Calculated properties

| formula | space group | system | theory | r2SCAN e-ph coupling parameter λ (incl. SOC correction, if any) |
|---|---|---|---|---|
| CaRhAl | Pnma | spin-orbit: if heavy | linear response in r2SCAN | 0.38 |
| yttrium indium nitride Y$_{3}$InN$_{2}$ | P6$_{3}$/mmc, No. 194 | - | linear response in r2SCAN | 0.57 |